Calculated properties

C17H18N4S (P-1, no. 2) by r²SCAN+rVV10 shifted to the HSE06 gap → static index of refraction (electronic only) 1.90, electronic part of the relative permittivity (εel) 3.62, real part of the complex refractive index at 589 nm 2.02, Δn(λ → ∞) 0.524, birefringence (λ = 589 nm) 0.674, Abbe number Vd 8.6
monolayer zirconium trisulfide/iridium(111) by r²SCAN+rVV10 (remark: the sheet didn't stay whole) → work of adhesion W_adh for rigid separation 2.28 J/m2, sheet-to-surface distance 2.24 Å, contact work function 5.63 eV, change in vacuum level upon adsorption of the 2D material -0.685 eV
YMgAl4 (Immm, no. 71) by r2SCAN → shear modulus 55.1 GPa, modulus of elasticity in tension 130 GPa, lateral contraction ratio ν 0.18, calculated density 3.08 g/cm3, bulk modulus 65.9 GPa, universal elastic anisotropy index 0.31 [experiment: YMgAl4 (MgZn2 type, P63/mmc): density 3.48 g/cm³ (X-ray density, X-ray diffraction)]
Zr2CoAu (P4/mmm, no. 123) by r2SCAN → Co quadrupolar coupling magnitude 19.7 MHz, highest Co NQR frequency 4.21 MHz
In3Ga4P5As2 (Cm, no. 8), neutral gallium-on-arsenic antisite (next to 4 Ga), calculated in a cell of 42 atoms by PBEsol (remark: doubtful: it relaxed to a cell whose proportions differ from the given one's by over 8%) → total magnetic moment per cell 0.192 μB, largest local spin magnetic moment μ_spin 0.035 μB
Sr3CoRuO6 (C2/c) by r²SCAN+U → bulk elastic modulus 114 GPa
CuAu3Zn2 (Cmmm) by r2SCAN → unscreened plasma frequency 8.60 eV, root-mean-square Fermi velocity 12.9 ×10⁵ m/s, bulk resistivity × electron mean free path 8.80 ×10⁻¹⁶ Ω m², smallest principal plasma frequency 8.52 eV, highest plasma frequency ωp in any direction 8.66 eV, product of bulk resistivity and mean free path (ρ0λ) along the optimal axis 8.61 ×10⁻¹⁶ Ω m²
ordered Ga1.2Al0.8O3 (C2/m, no. 12) by r2SCAN → bulk elastic modulus 190 GPa
Y2Ge3 (Immm, no. 71) by r2SCAN → pressure coefficient dω/dp of the highest optical phonon 4.8 cm-1/GPa, −∂ln ν/∂ln V for the topmost phonon mode 1.58, lowest Grüneisen parameter among modes from 50 cm-1 upward 0.3, bulk modulus (K) 79 GPa
MgPt2P (Pnma, no. 62) by r2SCAN → bare conduction-electron plasma energy Ep 2.90 eV, smallest principal Drude plasma energy ħω_p 1.66 eV, energy of the lowest-lying plasmon 20.41 eV, solar absorptance αs (opaque) 51 %, T_vis of a 10 nm film 35 %, energy width ΔE of the hyperbolic window 0.00 eV
CaAuZn (Pnma, no. 62) by PBEsol → density of states within about 0.4 eV of the Fermi energy 0.524 states/eV per atom, G_Hill 20.52 GPa, polycrystalline Young's modulus (Hill) 56.05 GPa, largest normal-mode wavenumber at the simulation cell's Brillouin-zone center 206.3 cm-1, Hill-averaged Poisson ratio 0.366, longitudinal wave speed cL in a polycrystal 3.450 km/s
La2Rh3CuSn4 (P-4m2, no. 115) by r2SCAN → 3d orbital population per Cu atom (occupied states) 9.7, normalized first moment of the occupied Cu 3d projected density of states about EF -3.18 eV, 5s orbital population per Sn atom (occupied states) 1.3, normalized first moment of the occupied Sn 5s projected density of states about EF -7.79 eV, 5p orbital population per Sn atom (occupied states) 2.7, normalized first moment of the occupied Sn 5p projected density of states about EF -2.90 eV
TlGdP2Se6 (P21, no. 4) by r²SCAN+rVV10 → mean atomic volume 26.1 A^3/atom
lithium hydrogen sulfate (LiHSO4) (P21/c, no. 14), hole-type charge carriers by HSE06+SOC (remark: The holes are so heavy that they may hop rather than move in bands, which the calculation assumes) → thermopower at 300 K for a doping level of 1e+18 cm⁻³ 805 uV/K, thermopower at 300 K for a doping level of 1e+19 cm⁻³ 607 uV/K, thermopower at 300 K for a doping level of 1e+20 cm⁻³ 408 uV/K, thermopower at 300 K for a doping level of 1e+21 cm⁻³ 211 uV/K
KAcTe2 (P63/mmc, no. 194) by r²SCAN+rVV10 → principal EFG component Vzz at the K site -0.76 ×10²¹ V/m², quadrupole asymmetry parameter for potassium 0.00, K quadrupolar coupling magnitude 1.11 MHz, highest K NQR frequency 0.557 MHz, principal EFG component Vzz at the Ac site 3.69 ×10²¹ V/m², quadrupole asymmetry parameter for actinium 0.00
a-B–N (56 at.% B and 44 at.% N, 2.359 g/cc) by r²SCAN+rVV10 (remark: a learned potential made the glass) → modulus of elasticity in tension 241.243 GPa, CN_avg 3.280, average bond distance 1.512 Å, energy of formation -0.758 eV atom⁻¹, calculated pressure 0.008 GPa